Na2MnTe2 [Ibam], at 300 K | r2SCAN+rVV10 | median phonon MFP for thermal transport 23 nm | thermal-conductivity-weighted median phonon group velocity 1.4 km s⁻¹ | median phonon scattering time for heat-carrying modes 14 ps
orthorhombic BaSi₂, 600 K | r²SCAN | median phonon MFP for thermal transport 16 nm | thermal-conductivity-weighted median phonon group velocity 2.2 km s⁻¹ | median phonon scattering time for heat-carrying modes 7.4 ps
Cu₄PtO₅ [P2/m, monoclinic], 300 K | r²SCAN | median phonon MFP for thermal transport 98 nm | thermal-conductivity-weighted median phonon group velocity 3.0 km s⁻¹ | median phonon scattering time for heat-carrying modes 31 ps
Na₆CaI₈ [Fm-3m, cubic], 300 K | r2SCAN+rVV10 | median phonon MFP for thermal transport 17 nm | thermal-conductivity-weighted median phonon group velocity 1.3 km s⁻¹ | median phonon scattering time for heat-carrying modes 12 ps
I-Cu₂WS₄, 300 K | r2SCAN+rVV10 | median phonon MFP for thermal transport 50 nm | thermal-conductivity-weighted median phonon group velocity 2.2 km s⁻¹ | median phonon scattering time for heat-carrying modes 21 ps
CuMnSbS₄ [Imma, orthorhombic], 600 K | r²SCAN | median phonon MFP for thermal transport 37 nm | thermal-conductivity-weighted median phonon group velocity 2.7 km s⁻¹ | median phonon scattering time for heat-carrying modes 10 ps
MnGaAlO4 [Cmcm], at 600 K | r2SCAN+U | median phonon MFP for thermal transport 16 nm | thermal-conductivity-weighted median phonon group velocity 3.6 km s⁻¹ | median phonon scattering time for heat-carrying modes 3.8 ps
V₂OF₄ [C2/c, monoclinic], 300 K | r2SCAN+U | median phonon MFP for thermal transport 37 nm | thermal-conductivity-weighted median phonon group velocity 3.3 km s⁻¹ | median phonon scattering time for heat-carrying modes 9.0 ps